Simulation summary

1. Y-Sc-Au compound Y5ScAu6 (Immm, No. 71): DFT-r2SCAN elastic constant (C44) 29.6 GPa, elastic constant (C55) 29.9 GPa, elastic constant (C66) 31.1 GPa
2. Mg-Pd-Cu compound MgPd5Cu4 (P4/mmm, No. 123): DFT-r2SCAN states at the Fermi level per eV per atom of its element (Pd 4d) 0.18, states at the Fermi level per eV per atom of its element (Cu 3d) 0.18
3. SmRh(110) on top of Ca3BiN(110): r2SCAN+rVV10 (remark: this method failed a lab check: work of separation) work of separation 1.07 J/m²
4. ZnSeO4·H2O (C2/c): DFT-r2SCAN energy above hull 0.0 meV/atom, cohesive energy 3.61 eV/atom, density 3.90 g/cm³
5. cesium cerium thorium selenide Cs2CeThSe4 (P2/m, No. 10): r2SCAN+rVV10 field gradient Vzz (Th) 8.10 ×10²¹ V/m², field gradient's asymmetry (Th) 0.52, quadrupole coupling size (Th) 609 MHz, highest NQR line (Th) 174 MHz
6. antifluorite Mg2Sn (Fm-3m, No. 225), neutral V_Mg, Mg-rich conditions: DFT-r2SCAN unrelaxed formation energy 1.27 eV, change of net moment 0.0 μB
7. GdAsO3 (Pnma, No. 62): r2SCAN+U ΔSCF, scaled to measurement estimated energy of Ce³⁺'s lowest 4f-5d absorption 2.86 eV
8. barium manganese titanium sulfide Ba2MnTiS6 (R-3m, No. 166): DFT-r2SCAN density 4.22 g/cm³
9. Zr3Ru3Ge2Si (P-62m, No. 189): DFT-r2SCAN quadrupole coupling size (Ru) 22.3 MHz, highest NQR line (Ru) 6.40 MHz, field gradient Vzz (Ge) -1.83 ×10²¹ V/m², field gradient's asymmetry (Ge) 0.00, quadrupole coupling size (Ge) 8.66 MHz, highest NQR line (Ge) 1.44 MHz
10. Y-Ru-Ag compound Y3RuAg (C2/m, No. 12): DFT-r2SCAN states at the Fermi level 0.60 per eV per atom
11. sodium lithium aluminum fluoride Na2LiAlF6 (P21/c, No. 14): DFT-r2SCAN bulk over shear modulus 1.80, longitudinal sound speed 6.07 km/s, transverse sound speed 3.43 km/s, mean sound speed 3.81 km/s, Debye temperature 521 K, minimum lattice thermal conductivity 1.5 W/(m K)
12. Li7PuO6 (R3): DFT-r2SCAN formation energy -2.30 eV per atom